First-principles data

trigonal Ga<sub>2</sub>In<sub>2</sub>N<sub>3</sub>As [P3m1], (11-20) surface plane, t<sub>film</sub> = 8.9 Å
functional: GGA-PBEsol
surface energy per unit area: 0.73 J/m²

AuSn2Sb [R3m], (11-20) surface, 6.2 Å film
functional: BEEF-vdW
remark: doubtful: it includes the strain energy of another functional's geometry
surface energy per unit area: 0.43 J/m²

monoclinic Co<sub>2</sub>TiScSi<sub>2</sub> [P2<sub>1</sub>/c], (011) surface plane
functional: r²SCAN
surface energy per unit area: 1.83 J/m²

sulvanite-type Cu3VTe4 [P-43m], (111) surface
functional: r2SCAN+rVV10
remark: may be polar
surface energy per unit area: 0.69 J/m²

ZrCuSiAs-type LaZnAsO [P4/nmm], (101) surface
functional: r²SCAN
surface energy per unit area: 0.85 J/m²

ThAu2Sn [P63/mmc], (10-12) surface
functional: r²SCAN
surface energy per unit area: 1.04 J/m²

Hg-1212 (HgCu<sub>2</sub>CaBa<sub>2</sub>O<sub>6</sub>), (101) surface plane, top layer CuO, then Ba
functional: r²SCAN
surface energy per unit area: 0.83 J/m²

tetragonal Hf<sub>2</sub>Ge [I4/mcm], (111) surface plane
functional: r2SCAN+rVV10
surface energy per unit area: 2.43 J/m²

monoclinic Th<sub>2</sub>BaS<sub>5</sub> [P2<sub>1</sub>/c], (102) surface plane
functional: r2SCAN+rVV10
surface energy per unit area: 0.83 J/m²

cubic Fe<sub>13</sub>Ge<sub>3</sub> [Pm-3m], (221) surface plane
functional: r²SCAN
surface energy per unit area: 2.11 J/m²

Ca2Ta2O7 [C2/m], (021) surface, ending in O over O
functional: r²SCAN
surface energy per unit area: 0.88 J/m²

α-AgVO3 [C2/c], (001) surface, 5.3 Å film
functional: GGA-PBEsol
surface energy per unit area: 0.40 J/m²

Al4TiO8 [R-3m], (10-11) surface
functional: r²SCAN
surface energy per unit area: 0.75 J/m²

orthorhombic GaKH<sub>4</sub> [Pnma], (211) surface plane
functional: r²SCAN
surface energy per unit area: 0.16 J/m²

La2OsPtAl2 [Pmc21], (001) surface
functional: r²SCAN
surface energy per unit area: 1.20 J/m²

orthorhombic NbK<sub>3</sub>Se<sub>2</sub>Te<sub>2</sub> [Fmm2], (110) surface plane, t<sub>film</sub> = 12.1 Å
functional: r2SCAN+D3(BJ)
surface energy per unit area: 0.30 J/m²

triclinic C<sub>13</sub>H<sub>10</sub>CdFNO<sub>5</sub> [P-1], (001) surface plane, top layer H, then CHF, 2 C and 2 C
functional: r2SCAN+rVV10
surface energy per unit area: 0.11 J/m²

orthorhombic V<sub>2</sub>Ni<sub>2</sub>MgO<sub>8</sub> [Cmce], (131) surface plane
functional: r²SCAN
surface energy per unit area: 1.08 J/m²

hexagonal Tc<sub>5</sub>Si<sub>3</sub> [P6<sub>3</sub>/mcm], (10-11) surface plane
functional: r²SCAN
surface energy per unit area: 2.43 J/m²

orthorhombic AlLa<sub>3</sub>O<sub>6</sub> [Cmc2<sub>1</sub>], (110) surface plane, top layer O, then La and O
functional: r²SCAN
surface energy per unit area: 0.89 J/m²

hexagonal Ta<sub>2</sub>MgN<sub>3</sub> [P6<sub>3</sub>/mcm], (11-20) surface plane
functional: r²SCAN
surface energy per unit area: 2.38 J/m²

cubic NiGe<sub>2</sub> [Fm-3m], (110) surface plane, ISPIN = 1
functional: r²SCAN
surface energy per unit area: 0.88 J/m²

orthorhombic Nb<sub>6</sub>Si<sub>5</sub> [Ibam], (251) surface plane
functional: r²SCAN
surface energy per unit area: 2.21 J/m²

LaAu2Zn2 [I4/mmm], (100) surface, 8.2 Å film
functional: WC
remark: doubtful: it includes the strain energy of another functional's geometry
surface energy per unit area: 1.44 J/m²